DFT results

Compound; Space group; Method; Result
ScAgCuIn; F-43m; SevenNet-l3i5 (machine-learned potential); "unit-cell volume 290.4 Å³; number of atoms in the cell 16"
N3S4Br; P21/m; r2SCAN+D4; cell volume V (16 atoms) 368.0 Å³
KIn5Te8; C2/m; r2SCAN+rVV10; unit cell volume (Z = 2) 955.9 Å³
NiCuAl2; Cmme; N12; "unit cell volume (16 atoms) 199.2 Å³; volume per atom 12.45 Å³"
Tl6WO12; R-3; PET-OMAD-S (machine-learned potential); unit cell volume (hexagonal axes, 57 atoms) 774.6 Å³
TiSnTeSSe2; P1; DFT (PBEsol); "unit cell volume (6 atoms) 173.6 Å³; volume per atom 28.93 Å³"
CsSrSb; P4/nmm; r2SCAN+rVV10; volume of the unit cell (Z = 2) 283.0 Å³
BaMgBi2O5; Immm; optPBE-vdW; "cell volume V 276.4 Å³; number of atoms in the cell 18"
K2AgRhCl6; P-3m1; r2SCAN+rVV10; "conventional cell volume 262.4 Å³; number of formula units Z 1"
YInTe2; R-3m; SevenNet-l3i5 (machine-learned potential); unit-cell volume (hexagonal axes, Z = 3) 427.3 Å³
TaNb2HfN4; Pmm2; TM; "unit-cell volume (8 atoms) 88.19 Å³; volume per atom 11.02 Å³"
CsGeBiI6; P-31m; hybrid DFT (HSE06); unit cell volume (Z = 2) 900.9 Å³
stannite Ag2CdSnS4; -; SevenNet-0+D3(BJ) (machine-learned potential); "volume of the unit cell 388.9 Å³; number of formula units Z 2"
Hf2ZrO; C2; SG4; "unit cell volume (Z = 4) 271.5 Å³; volume per atom 16.97 Å³"
AuRuF7; P21/m; r2SCAN+rVV10; "volume of the conventional unit cell 267.1 Å³; number of atoms in the cell 18; volume per atom 14.84 Å³"
Hf2MoPd; P4/mmm; DFT (r2SCAN); "cell volume V 72.26 Å³; number of formula units Z 1"
SnSi3; Cm; hybrid DFT (HSE06); "unit cell volume 372.8 Å³; number of formula units Z 4"
BiZr2F11; Ibam; DFT (r2SCAN); "unit cell volume 849.0 Å³; number of atoms in the cell 56; volume per atom 15.16 Å³"
chromium sulfide chloride; Pmma; r2SCAN+rVV10; cell volume V (6 atoms) 115.7 Å³
AuCu; R-3m; r2SCAN+D3(BJ)-ATM; "conventional cell volume (hexagonal axes) 88.31 Å³; number of atoms in the cell 6; volume per atom 14.72 Å³"
KCaPmBr6; P-31c; r2SCAN+rVV10; "unit cell volume 650.9 Å³; number of atoms in the cell 18"
KYPdSn; F-43m; DFT (r2SCAN); "unit cell volume 363.0 Å³; number of atoms in the cell 16"
PbGeO2; P4/nmm; DFT (LDA); volume of the conventional unit cell (Z = 2) 128.9 Å³
Be4La2YScO10; P1; DFT (PBEsol); "cell volume 192.5 Å³; number of atoms in the cell 18"